First-principles data

crystal & space group & theory & remark & result \\
\hline
Ba2Pd4Ge3Bi & P-4m2 & r²SCAN & - & E$_{form}$ -0.66 eV atom⁻¹ \\
Hf1 Sb1 Ti1 & I4mm & MACE-MPA-0 (machine-learned potential) & without LO-TO splitting & maximum zone-center phonon frequency (no LO-TO splitting) 198 1/cm \\